crystal  space group  functional  result
TiTa2Al2  P4/mbm  DFT-HSE06  cell volume V (10 atoms) 166.8 Å³
Sr2FeTiO6  R-3m  r2SCAN+U  cell volume V (hexagonal axes, 60 atoms) 700.8 Å³
TiSiO4  F-43m  DFT-HSE06  cell volume V 487.4 Å³; number of atoms in the cell 24; volume per atom 20.31 Å³
VIr2Al8  Immm  r2SCAN+SOC  cell volume V (22 atoms) 328.2 Å³; volume per atom 14.92 Å³
PdAsSe3  P21/m  r2SCAN+rVV10  cell volume V (Z = 2) 215.1 Å³; volume per atom 21.51 Å³
Ca4Sb2S  I4/mmm  DFT-r2SCAN  cell volume V (14 atoms) 433.1 Å³
CsWMoCl7  P21  r2SCAN+U+rVV10  cell volume V 525.0 Å³; number of formula units Z 2
zinkosite (ZnSO4)  -  DFT-r2SCAN  cell volume V 274.1 Å³; number of formula units Z 4; volume per atom 11.42 Å³
δ-TaN  Fm-3m  DFT-r2SCAN  cell volume V (8 atoms) 84.95 Å³; volume per atom 10.62 Å³
BaPdInZn2  I4mm  DFT-r2SCAN  cell volume V (Z = 2) 235.7 Å³
SiC  P-4m2  DFT (LDA)  cell volume V (8 atoms) 83.36 Å³
metacinnabar (HgS)  -  DFT-PBEsol  cell volume V (Z = 4) 204.2 Å³
Fe2Ni2Al  R-3m  DFT-PBEsol  cell volume V (hexagonal axes, Z = 3) 168.7 Å³; volume per atom 11.25 Å³
HfNH  F-43m  PBEsol+U  cell volume V 119.4 Å³; number of atoms in the cell 12; volume per atom 9.952 Å³
FeCoSn2Si2  C2  PET-OMat-S (machine-learned potential)  cell volume V (12 atoms) 184.9 Å³; volume per atom 15.41 Å³
NaGeI3  P21/m  MACE-MPA-0+D3(BJ) (machine-learned potential)  cell volume V (10 atoms) 361.6 Å³
Li13Pd3  P4/m  DFT-r2SCAN  cell volume V 1254 Å³; number of formula units Z 5
Ba2Zn4Sn3Si  P4mm  DFT-r2SCAN  cell volume V 245.6 Å³; number of atoms in the cell 10
Mg6AlIn  P4/mmm  OFR2  cell volume V 167.6 Å³; number of formula units Z 1; volume per atom 20.95 Å³
InSbSe2Te  P3m1  DFT (LDA)  cell volume V (Z = 1) 132.2 Å³
HfTi2InC  P4/mmm  optB88-vdW  cell volume V 81.93 Å³; number of formula units Z 1
CuW2O6  P4/mmm  DFT-r2SCAN  cell volume V 116.1 Å³; number of formula units Z 1
LiNbO3-type ZnTiO3  R3c  rigid-ion Morse (force field)  cell volume V (hexagonal axes) 303.4 Å³; number of atoms in the cell 30
Ga2AlO4  Imma  DFT-r2SCAN  cell volume V 288.1 Å³; number of formula units Z 4
Pb2SeTe  R-3m  PET-OMAD-S (machine-learned potential)  cell volume V (hexagonal axes) 370.3 Å³; number of formula units Z 3
TiSi  Fm-3m  DFT (LDA)  cell volume V 124.2 Å³; number of atoms in the cell 8
Ag2Ni2TeO6  C2/m  r2SCAN+U  cell volume V 275.0 Å³; number of atoms in the cell 22
RbCuRhCl6  C2  r2SCAN+rVV10  cell volume V 481.0 Å³; number of formula units Z 2
VMoSi3Ge  Cm  PET-MAD-S 1.6 (machine-learned potential)  cell volume V (12 atoms) 159.3 Å³; volume per atom 13.28 Å³
WNbP2Cl2  P-6m2  rev-vdW-DF2  cell volume V (Z = 1) 107.1 Å³
HgZn2S2Se  P3m1  DFT (LDA)  cell volume V (Z = 1) 129.9 Å³
TiSn2SiO8  C2/m  MACE-MPA-0 (machine-learned potential)  cell volume V (24 atoms) 260.8 Å³; volume per atom 10.87 Å³